Simulation summary

* intermetallic Fe₅Co₂Pd₅ in P4/mmm, tetragonal: r2SCAN meta-GGA net magnetic moment 1.74 μB per atom
* intermetallic BaMg₃Al₂ in C2/m, monoclinic: r2SCAN meta-GGA interband ε2 (3 eV) 11, interband ε2 (5 eV) 2.5
* CaSc₂S₃ (calcium scandium sulfide) in P3̄m1, trigonal: r2SCAN meta-GGA formation energy -2.21 eV per atom
* Ca6In2O in Fm-3m: DFT (PBEsol) formation energy -0.92 eV per atom